DFT results

[DFT-r2SCAN] tetragonal HfNbZn6 [P4/mmm, tetragonal]: n(Hf 5d) per atom summed over filled states = 4.1, DOS-weighted average of E − E_F over occupied Hf 5d states = -1.79 eV, n(Nb 4d) per atom summed over filled states = 5.3, DOS-weighted average of E − E_F over occupied Nb 4d states = -1.61 eV, n(Zn 3d) per atom summed over filled states = 9.9, DOS-weighted average of E − E_F over occupied Zn 3d states = -7.11 eV